DFT results

With r2SCAN meta-GGA, we obtain for MoCo8 in I4/mmm a density of 9.235 g cm⁻³, an average nearest-neighbor distance of 2.458 Å, a lattice parameter a of 7.563 Å, a lattice parameter c of 3.567 Å and an average nearest-neighbor distance at the 12-coordinate Co site of 2.517 Å. Calculations on W3N2 in R-3m, rhombohedral with r2SCAN meta-GGA yield a density of 17.06 g cm⁻³, a decomposition energy (negative if stable) of 125 meV per atom, a cohesive energy Ec of 6.96 eV atom⁻¹ and a density of states at the Fermi level of 0.47 per eV per atom. With r2SCAN+rVV10, we obtain for amorphous 40.3ZnO–19.5Ga2O3–14.8In2O3–25.5ZrO2 (mol%) (remark: a learned potential made the glass) a density of 5.638 g cm⁻³, a modulus of elasticity in tension of 103.453 GPa, an average coordination number of the cations of 4.963, an average nearest-neighbor bond length of 2.028 Å and a formation energy of -2.209 eV atom⁻¹. Calculations on Pr2SeS2 in P-3m1, trigonal with r2SCAN+rVV10 yield a density of 5.19 g cm⁻³ and a decomposition energy (negative if stable) of 48 meV per atom. With r2SCAN+rVV10, we obtain for amorphous 61TiO2–39PbO (mol%) (remark: a learned potential made the glass) a density of 6.03 g cm⁻³. With r2SCAN+rVV10, we obtain for amorphous 46PbO–40WO3–14TeO2 (mol%) (remark: a learned potential made the glass; the cells have voids) a density of 7.14 g cm⁻³. Calculations on Ni61Zr27B12 amorphous alloy with r2SCAN meta-GGA (remark: a learned potential made the glass) yield a density of 7.862 g cm⁻³ and a formation energy of -0.344 eV atom⁻¹. Calculations on ZrO2 in P42/nmc with r2SCAN+rVV10 yield a density of 6.09 g cm⁻³, a decomposition energy (negative if stable) of 20 meV per atom and a cohesive energy Ec of 7.67 eV atom⁻¹. In experiments on ZrO2 (P42/nmc), the density is 6.1 g/cm³ (tetragonal, theoretical density). In experiments on ZrO2 (monoclinic, P21/c), the cohesive energy is 7.63 eV per atom (atomization enthalpy at 298 K, thermochemical cycle).